## barium chromate (Pnma), n-type carriers
HSE06 with spin–orbit coupling results
remark: The electrons are so heavy that they may hop rather than move in bands, which the calculation assumes
highest power factor over relaxation time (300 K): 13 ×10¹⁰ W/(m K² s)
highest power factor over relaxation time (600 K): 15 ×10¹⁰ W/(m K² s)
highest power factor over relaxation time (900 K): 14 ×10¹⁰ W/(m K² s)

## 3R-tungsten disulphide, vacancy on the tungsten sublattice, in the growth environment that most promotes this defect
r2SCAN+rVV10 with HSE06 band edges results
remark: further charges may be stable
formation energy with Fermi level at valence band top (charge +1): 4.34 eV
formation energy with Fermi level at valence band top (charge 0): 4.00 eV
formation energy with Fermi level at valence band top (charge -1): 4.31 eV
formation energy with Fermi level at valence band top (charge -2): 5.12 eV
formation energy with Fermi level at valence band top (charge -3): 6.45 eV
formation energy with Fermi level at valence band top (charge -4): 8.22 eV

## rock-salt praseodymium mononitride (Fm-3m), positive charge carriers (holes)
r2SCAN with spin–orbit coupling results
remark: The undoped crystal's own electrons and holes change the coefficient by 10 μV/K or more up to 10¹⁹ per cm³ at 300 K, up to 10²⁰ at 600 K and up to 10²⁰ at 900 K, and the second set's often at heavier doping and lower temperature too. Those values, of which some even have their sign reversed, hang on the gap, and on giving electrons and holes the same relaxation time. r2SCAN usually makes a gap too narrow. In the DFT code and without spin-orbit coupling, HSE06 gives these bands a gap of 0.54 eV
highest power factor over relaxation time (300 K): 30 ×10¹⁰ W/(m K² s)
highest power factor over relaxation time (600 K): 96 ×10¹⁰ W/(m K² s)
highest power factor over relaxation time (900 K): 160 ×10¹⁰ W/(m K² s)

## AgRu2Al3In (Amm2)
PET-OMAD-S (machine-learned potential) results
shear modulus (Hill average): 61.04 GPa
Young's modulus (Hill average): 160.4 GPa
Poisson's ratio (Hill average): 0.314
longitudinal speed of sound in a polycrystal: 5.348 km/s
transverse speed of sound in a polycrystal: 2.786 km/s
elastic Debye temperature: 374.2 K